Within GGA-PBEsol, tetragonal CaPdPtGe2 [I-4m2] is found to have a conventional cell volume (Z = 2) of 184.5 Å³. Ba12Cr10O25(BO3)2 [R3] was studied in r2SCAN+U, where its conventional cell volume (hexagonal axes) equals 2411 Å³ and its number of atoms in the cell equals 165. Within r²SCAN, Cd7HgSeTe7 [R3m] is found to have a conventional cell volume (hexagonal axes, 48 atoms) of 1654 Å³. tetragonal Hf5Si4 [P41212] was studied in SCAN, where its conventional cell volume (Z = 4) equals 627.5 Å³. Hf3CoIrCuInSb2 [P3m1] was studied in r²SCAN, where its conventional cell volume (9 atoms) equals 176.4 Å³ and its volume per atom equals 19.60 Å³. D8m Mo5Si3 was studied in OFR2, where its conventional cell volume equals 450.9 Å³ and its number of formula units Z equals 4. Within GGA-PBEsol, monoclinic InCuBr3 [P21/c] is found to have a conventional cell volume (20 atoms) of 492.2 Å³. trigonal NbMoCSi [P3m1] was studied in r²SCAN, where its conventional cell volume equals 52.84 Å³ and its number of atoms in the cell equals 4. tetragonal MoBO4 [I41/amd] was studied in r2SCAN+U, where its conventional cell volume equals 212.6 Å³, its number of atoms in the cell equals 24 and its volume per atom equals 8.860 Å³. Within GGA-PBEsol, tetragonal Sr2AlNbO6 [I4/m] is found to have a conventional cell volume of 234.6 Å³, a number of formula units Z of 2 and a volume per atom of 11.73 Å³. Within BEEF-vdW, cubic TiPdPtIn [F-43m] is found to have a conventional cell volume of 274.3 Å³ and a number of formula units Z of 4. Within GGA-PBEsol, rhombohedral MnSe [R-3m] is found to have a conventional cell volume (hexagonal axes) of 111.8 Å³ and a number of formula units Z of 3. orthorhombic Y2AgSe [Cmcm] was studied in r2SCAN+rVV10, where its conventional cell volume (16 atoms) equals 387.5 Å³. Within HSE, monoclinic InGa3As2SbP [Pm] is found to have a conventional cell volume of 201.0 Å³ and a number of formula units Z of 1. Within rev-vdW-DF2, C54 RuAl2 is found to have a conventional cell volume of 337.1 Å³ and a number of formula units Z of 8. Within HSEsol, cubic Nb2CrMn [Fm-3m] is found to have a conventional cell volume of 223.0 Å³ and a number of formula units Z of 4. Within r2SCAN+rVV10, tetragonal Rb2AgAsSe4 [I-42m] is found to have a conventional cell volume (Z = 2) of 462.9 Å³. hexagonal KMo2AgC2 [P-6m2] was studied in RPBE, where its conventional cell volume equals 97.64 Å³, its number of formula units Z equals 1 and its volume per atom equals 16.27 Å³. Within GGA-PBEsol, tetragonal Sr2Ni4Si3 [I-4m2] is found to have a conventional cell volume (18 atoms) of 308.8 Å³. Within PET-OMat-S (machine-learned potential), cubic Sc [Fm-3m] is found to have a conventional cell volume of 98.63 Å³ and a number of atoms in the cell of 4. Within r2SCAN+rVV10, Cs4Ta2S11 [Pca21] is found to have a conventional cell volume (68 atoms) of 2019 Å³. Within vdW-DF-cx, InSbTe3 [R3m] is found to have a conventional cell volume (hexagonal axes, 15 atoms) of 464.8 Å³. Within vdW-DF2, monoclinic Pb4PSbBr2 [P2/m] is found to have a conventional cell volume of 283.5 Å³ and a number of formula units Z of 1. monoclinic SrRhSb [P21/c] was studied in r2SCAN+rVV10, where its conventional cell volume (12 atoms) equals 308.4 Å³.